DFT results

tetragonal AgCoHf4 (#123) was studied in SevenNet-l3i5 (machine-learned potential) (remark: without LO-TO splitting), where its maximum zone-center phonon frequency (no LO-TO splitting) equals 155 cm^-1.

Within r2SCAN, orthorhombic Pd2Te (#62) is found to have a CIELAB lightness of 75, a CIELAB yellow-blue coordinate b* of 5 and a CIELAB chroma of 5.

Within r2SCAN, orthorhombic CdCa3O4 (#47) (-0.5% equibiaxial strain in (001)) is found to have a lowest zone-center optical phonon frequency (negative if imaginary) of 110.8 cm^-1, a mean electronic dielectric constant ε∞ of 3.928 and a n_avg (long-wavelength limit, mean over directions) of 1.982.

Within r2SCAN + spin-orbit coupling, SrSnOTe (Pnma) is found to have an intrinsic σ/τ along the a axis at 600 K of 5.1e-05 ×10¹⁸ per Ω m s, an intrinsic σ/τ along the a axis at 900 K of 0.0053 ×10¹⁸ per Ω m s, an intrinsic b-axis conductivity normalised by the relaxation time τ at 600 K of 8.9e-05 ×10¹⁸ per Ω m s, an intrinsic b-axis conductivity normalised by the relaxation time τ at 900 K of 0.0091 ×10¹⁸ per Ω m s, a ratio of c-axis electrical conductivity to relaxation time at 600 K without doping of 1.2e-05 ×10¹⁸ per Ω m s and a ratio of c-axis electrical conductivity to relaxation time at 900 K without doping of 0.0011 ×10¹⁸ per Ω m s.

Tl2Y2US6 (C2/m) was studied in HSE06, where its calculated minimum direct energy gap equals 2.60 eV.

Li migration by the interstitial mechanism in CaF2 (fluorite-type, charge +1) was studied in HSE06 (remark: this method missed its lab check), where its 3D migration barrier equals 1.11 eV.

Within HSE06, orthorhombic SnZrO4 (#25) is found to have a calculated Eg of 3.92 eV.

Within WC, the (100) surface of TaZn8 (I4/mmm) (12.3 Å film) is found to have an electron work function of 3.91 eV.

Within r2SCAN+U, orthorhombic CeSrO2I (#63) is found to have a dNN(Ce–O) of 2.29 Å, a dNN(Sr–O) of 2.45 Å and a dNN(Sr–I) of 3.74 Å.

Ba2NCl (R-3m) was studied in r2SCAN+rVV10, where its average self-force constant of Ba equals 77 N/m, its average self-force constant of N equals 54 N/m and its average self-force constant of Cl equals 37 N/m.

Within LDA, Cd4Zn4S7Se (P3m1) (remark: doubtful: it includes the strain energy of another functional's geometry) is found to have a heat of formation of -0.72 eV atom⁻¹.

NaAmS2 (R-3m) was studied in r2SCAN, where its zz component of the Na electric-field-gradient tensor in its principal axis system equals -0.07 ×10²¹ V/m², its η of the EFG at Na equals 0.00, its modulus of the sodium nuclear quadrupole coupling e²Qq/h equals 0.179 MHz, its highest pure quadrupole resonance frequency of sodium equals 0.090 MHz, its zz component of the S electric-field-gradient tensor in its principal axis system equals 0.92 ×10²¹ V/m² and its η of the EFG at S equals 0.00.

Within r2SCAN, cubic ZnMg2Y (#216) is found to have a CIELAB lightness of 77, a CIE 1976 a* coordinate of 2, a CIELAB yellow-blue coordinate b* of -4 and a CIELAB chroma of 4.

Within SevenNet-l3i5 (machine-learned potential), tetragonal ZrHf2C3 (#139) is found to have a mean atomic volume of 12.8 Å³ per atom.

monoclinic MgSnO4H2 (#12) (scheme: MBD-FI, parts: layers) was studied in HSE06+MBD-FI (on r2SCAN+rVV10's structures), where its HSE06+MBD-FI exfoliation energy equals 63.7 meV Å⁻².

Within PBEsol+SOC, cubic MgAu2Ce (#225) (remark: doubtful: the average over energy may be far from the value at the Fermi level itself, and can even change the other way) is found to have a DOS within ~0.2 eV of EF of 2.049 states/eV per atom.

Within r2SCAN, orthorhombic TlCs4Sb3 (#25) (in the Cs4TlBi3 lattice) is found to have a ⟨dNN⟩ of 3.514 Å and an average of the 2 shortest interatomic distances from the Sb site of 2.974 Å.

Within PBEsol+D3(BJ), KMg2Cd2As3 (R-3m) is found to have a mean atomic volume of 23.8 Å³ per atom.

monoclinic MoOF3 (#8) was studied in r2SCAN+U+rVV10 and HSE06, where its maximum polar-mode LO frequency ωLO equals 960 cm^-1.

rhombohedral Sc6S5 (#166) was studied in r2SCAN, where its shear modulus equals 54 GPa and its Young's modulus (Y) equals 136 GPa.

Within r2SCAN, orthorhombic Hf2YP3 (#71) is found to have a reflectance dip wavelength of 610 nm and a reflectance at the dip minimum of 29 %.

orthorhombic Nb (#70) (-0.75% equibiaxial strain in (010)) was studied in HSE06, where its lowest zone-center optical phonon frequency (negative if imaginary) equals -37.71 cm^-1.

Within r2SCAN, Zn2AlCr3S8 (R-3m) (remark: without LO-TO splitting) is found to have a maximum zone-center phonon frequency (no LO-TO splitting) of 406 cm^-1.

tetragonal Au2AgMg3Sc2 (#115) was studied in r2SCAN, where its density of states at the Fermi level equals 0.50 per eV per atom.